Calculated properties

monoclinic KCoHfSe3 [P21/m, No. 11] was studied in HSE06, where its theoretical energy band gap equals 1.2 eV. Within B3PW91, Zn3Hg3S4Te2 [P3m1] is found to have a theoretical smallest valence-to-conduction band gap at the same k-point of 0.252 eV. Within r²SCAN+rVV10, orthorhombic Sr5Mg2Sb5F [Cmcm, No. 63] is found to have a Drude plasma frequency of 0.46 eV, a square root of the mean-square Fermi velocity of 2.24 ×10⁵ m/s, a product of resistivity and mean free path of 595 ×10⁻¹⁶ Ω m², a minimum plasma frequency of 0.14 eV, a maximum plasma energy ħω_p of 0.61 eV and a figure of merit ρλ along the optimal transport axis of 373 ×10⁻¹⁶ Ω m². Within r2SCAN, a (10-14)-oriented surface of hexagonal BaGaGe [P63/mmc, No. 194] (terminated by GaGe over GaGe and 4 Ba) is found to have an outward relaxation of surface Ge atoms relative to the slab center of -0.27 angstrom and an outward relaxation of surface Ga atoms relative to the slab center of -0.30 angstrom. Within GW (G0W0 from HSE06), KIrS2 [R-3m] is found to have a theoretical energy band gap of 2.5 eV. monoclinic CrCoNi3 [P21/m, No. 11] was studied in r²SCAN + SOC, where its spin magnetization μ₀M equals 0.68 T. Within r²SCAN+rVV10, Al27.3Ti5.7Te4.9O62.1 glass (remark: a learned potential made the glass) is found to have a density of 3.712 g/cc, an elastic modulus (E) of 127.950 GPa, an average cation coordination number of 4.708, an average distance between bonded atoms of 1.853 angstrom and an energy of formation of -2.915 eV/atom. Within r2SCAN, PdBi2 on β-Ga2O3(100) is found to have a γ_int of 0.96 J/m2. tetragonal LiWSbO6 [P-421m, No. 113] was studied in r2SCAN, where its net magnetic moment μ equals 0.0 μB per atom. Within r2SCAN, tetragonal Sc2CuSb4 [P-4m2, No. 115] is found to have a principal EFG component Vzz at the Sc site of 0.19 ×10²¹ V/m², an asymmetry parameter of the electric field gradient at Sc of 0.28, a magnitude of the Sc quadrupole coupling constant of 1.03 MHz, a highest-frequency Sc NQR line of 0.220 MHz, a principal EFG component Vzz at the Cu site of 0.91 ×10²¹ V/m² and an asymmetry parameter of the electric field gradient at Cu of 0.00. Within HSE06, monoclinic C7H11MnN2O4P [P21, No. 4] is found to have a theoretical Eg (direct) of 3.27 eV. Within r2SCAN, tetragonal Y2Pt3CuSn4 [P-4m2, No. 115] is found to have a maximum ρλ over the transport axes of 16.2 ×10⁻¹⁶ Ω m². Within r2SCAN, orthorhombic HfIrGa [Pnma, No. 62] is found to have a Ga 4p electron count per atom (filled states) of 2.4 and an occupied Ga 4p band centre relative to EF of -3.81 eV. Holes in TlSmS2 [R-3m] was studied in r²SCAN + SOC, where its maximum power factor divided by relaxation time at 900 K with a Seebeck coefficient magnitude of at least 100 μV/K equals 14 ×10¹⁰ W/(m K² s). Within r²SCAN+rVV10, monoclinic Ba8IrAu2 [C2/m, No. 12] is found to have a stiffness coefficient c11 of 29.1 GPa, a stiffness coefficient c12 of 9.0 GPa, a stiffness coefficient c13 of 7.5 GPa, a stiffness coefficient c22 of 21.6 GPa, a stiffness coefficient c23 of 7.6 GPa and a stiffness coefficient c33 of 17.6 GPa. Within r2SCAN, monoclinic GaGe2Si4As [C2/m, No. 12] is found to have a modulus of elasticity in shear of 59 GPa and an elastic modulus (E) of 141 GPa. Within r2SCAN, tetragonal Ti3Cu [P4/mmm, No. 123] is found to have a Ti 3d electron count per atom (filled states) of 3.0, an occupied Ti 3d band centre relative to EF of -1.26 eV, a Cu 3d electron count per atom (filled states) of 9.7 and an occupied Cu 3d band centre relative to EF of -3.54 eV. Within r²SCAN+U, CaCrSi4O10 [P4/ncc] (at 300 K) is found to have a median vg (heat carriers) of 2.6 km/s. Within PBEsol+D3(BJ), Ca4SbBr5 [C2/m] (-1.5% uniaxial strain along [010]) is found to have an electron effective mass of 0.50 m₀. cubic K2LaReO6 [Fm-3m, No. 225] was studied in r2SCAN, where its average K Bader charge equals 0.87 e, its average La Bader charge equals 2.18 e, its average Re Bader charge equals 3.17 e and its average O Bader charge equals -1.18 e. Within PET-OMat-S (machine-learned potential), monoclinic Be2Si2P3As [C2, No. 5] is found to have a min. optical phonon freq. at Γ (imag. as negative) of 157.5 cm^-1. tetragonal CaGa2Al6 [P4/mmm, No. 123] was studied in r2SCAN, where its reflectance at a wavelength of 450 nm equals 76 %, its reflectance at a wavelength of 550 nm equals 73 %, its reflectance at a wavelength of 633 nm equals 72 % and its reflectance at a wavelength of 650 nm equals 71 %. gallium nitride/In0.25Al0.75N grown on GaN(0001) was studied in HSE06 + SOC, where its theoretical bandgap of GaN equals 3.223 eV and its theoretical bandgap of In0.25Al0.75N equals 3.569 eV. Within LDA, tetragonal Ba4CuAuBi2 [P4/mmm, No. 123] (remark: doubtful: the gap is so narrow that the bands may be inverted) is found to have a mh* (harmonic average over directions) of 0.144 m₀. Within TM, neutral V_{Co} in tetragonal HfCoAl5 [P4/mmm, No. 123] (28-atom simulation cell) is found to have a density of states within about 0.4 eV of the Fermi energy of 0.374 states/eV per atom. Within r2SCAN, orthorhombic MoRh2Pd [Pmmn, No. 59] is found to have a DOS(EF) of 0.72 per eV per atom. orthorhombic AuGeS [Amm2, No. 38] was studied in r2SCAN, where its mean Bader basin volume V_Bader of Au equals 25.6 Å3, its mean Bader basin volume V_Bader of Ge equals 16.3 Å3 and its mean Bader basin volume V_Bader of S equals 23.6 Å3. monoclinic SrPb5S6 [C2/m, No. 12] was studied in r²SCAN+rVV10, where its ΔE(VB1–VB2) equals 0.31 eV. Within r²SCAN+rVV10, tetragonal LiBSe2 [I-42d, No. 122] is found to have a modulus of elasticity in shear of 31 GPa and an elastic modulus (E) of 80 GPa. Within r2SCAN, monoclinic La2GaAl2 [C2/m, No. 12] is found to have a bulk modulus B0 of 49 GPa. monoclinic Li5BiO5 [C2/m, No. 12] was studied in r²SCAN + SOC, where its spin splitting ΔEVB equals 0.00 meV, its spin-splitting coefficient αVB equals 0.00 eV Å, its conduction band spin-splitting energy equals 0.00 meV and its spin-splitting coefficient α for conduction electrons equals 0.00 eV Å. monoclinic Cu2CdGeTe2S2 [C2, No. 5] was studied in r2SCAN, where its atomic volume equals 24 A^3/atom.